DFT results

tetragonal LaFe2Si2 [I4/mmm]; PBEsol; total spin moment 0.00 μB per formula unit
NiPt5Te12 [C2/m]; r2SCAN+rVV10; total spin moment 0.00 μB per formula unit
rhombohedral PtIr2O6 [R-3m]; r2SCAN (remark: the magnetic order is undecided); total spin moment 0.00 μB per formula unit
Sr2Sn [Pnma]; r2SCAN; total spin moment 0.00 μB per formula unit
monoclinic strontium yttrium niobate [P2_1/c]; r2SCAN; total spin moment 0.00 μB per formula unit
tetragonal ScSbSe3 [I4/m]; r2SCAN+rVV10; total spin moment 0.00 μB per formula unit
Na2PuF6 [P3]; r2SCAN (remark: the magnetic order is undecided); total spin moment 4.00 μB per formula unit
tetragonal Mn2FeZnN [P4/mmm]; r2SCAN; total spin moment 0.00 μB per formula unit
monoclinic Mg2Ni3O8 [C2/m]; r2SCAN+U; total spin moment 0.00 μB per formula unit
monoclinic FeReO5 [C2/c]; r2SCAN+U; total spin moment 0.00 μB per formula unit
orthorhombic Mg2Co2CuO5 [Amm2]; r2SCAN (remark: another spin order may be lower); total spin moment 4.67 μB per formula unit
trigonal BaMoPO6 [P312]; PBEsol (remark: another spin order may be lower); total spin moment 0.99 μB per formula unit
monoclinic YBiCoS5 [P2_1]; r2SCAN+rVV10 (remark: the magnetic order is undecided); total spin moment 1.00 μB per formula unit
rhombohedral AgCuF6 [R-3]; rSCAN; total spin moment 0.02 μB per formula unit
hexagonal Ti4GaGe [P-6]; revTPSS; total spin moment 0.00 μB per formula unit
Nb3Be2Ge2 [Immm]; PBEsol; total spin moment 0.00 μB per formula unit
tetragonal Ag4RhNi [I422]; HSE12s (remark: another spin order may be lower); total spin moment 1.82 μB per formula unit
hexagonal BaLuCu4 [P6/mmm]; r2SCAN; total spin moment 0.00 μB per formula unit
cubic Ni7Ge [Fm-3m]; r2SCAN+rVV10; total spin moment 3.75 μB per formula unit
trigonal MnPt2Ni9 [P-3m1]; r2SCAN+rVV10 (remark: another spin order may be lower); total spin moment 11.67 μB per formula unit
monoclinic Sr2TmTaO6 [P2_1/c]; r2SCAN (remark: 4f moments left out); total spin moment 0.00 μB per formula unit
monoclinic Al12O17 [Cm]; r2SCAN; total spin moment 0.00 μB per formula unit
hexagonal Mn4AuC2As [P-6m2]; r2SCAN+rVV10 (remark: other calculations of this phase find no net moment); total spin moment 9.95 μB per formula unit
orthorhombic FePtNi2 [Pmmm]; LAK (remark: another spin order may be lower); total spin moment 5.07 μB per formula unit
triclinic TiV15O24 [P1]; r2SCAN; total spin moment 2.48 μB per formula unit
Ca6Nb10C15 [Im-3m]; r2SCAN; total spin moment 0.80 μB per formula unit
trigonal NiCoPd [P3m1]; PBE (remark: another spin order may be lower); total spin moment 2.84 μB per formula unit
CdI2-type iron(II) chloride; r2SCAN (remark: other calculations of this phase find no net moment); total spin moment 4.00 μB per formula unit
trigonal BaNiO2 [P3_121]; r2SCAN; total spin moment 2.0 μB per formula unit
trigonal Ta2Nb2C3Sb2 [P-3m1]; r2SCAN; total spin moment 0.00 μB per formula unit
tetragonal Ni8Ir2Zn8PbTe2 [I4/mmm]; r2SCAN; total spin moment 0.00 μB per formula unit
LuFeH3 [Cmcm]; PBE; total spin moment 0.00 μB per formula unit